We ran PET-MAD, by classical dynamics at 300 K on TaW₇ in Im3̄m, no. 229 (temperature: 1600) and found that its coefficient of linear thermal expansion (CLTE) at 300 K from MD simulations using a universal machine-learning potential is 6.3 ×10⁻⁶ K⁻¹.